Calculated properties

r2SCAN shifted to the HSE06 gap run on PrAl3(BO3)4 (C2/c) finished: n(0) = 1.73, ε_inf = 3.00, optical constant n at 589 nm = 1.75, birefringence Δn at long wavelengths = 0.073, refractive-index anisotropy at 589 nm = 0.075, Abbe number = 75